First-principles data

LaMnCoGe2 (No. 119); r2SCAN; cell volume 184.3 Å³; number of atoms in the cell 10; volume per atom 18.43 Å³